Computed values

Task: estimate the DFT (PBEsol) result for C1 Ge2 O6 (space group C222).
Answer: cell volume 235.4 Å³, number of formula units Z 2 and volume per atom 13.08 Å³

Task: estimate the PBEsol+D3(BJ)+U result for Cu2Au2SnPbO4 (space group C2).
Answer: unit cell volume 292.6 Å³, number of atoms in the cell 20 and volume per atom 14.63 Å³

Q: What does MACE-MPA-0 (machine-learned potential) give for Al1 Ge1 Pd5 (space group P4/mmm)?
A: The unit cell volume (Z = 1) is 109.3 Å³.

Q: What does MS1 give for Ca1 Ge1 Ir2 Si1 (space group I4mm)?
A: The volume of the unit cell (Z = 2) is 171.5 Å³.